HSE06+D3 predicts that ZnInAsTe (#9) has a volume of 27.4 Å³/atom.
r²SCAN+SOC predicts that Ti4SnSiN2 (#187) has a volume of 13.3 Å³/atom.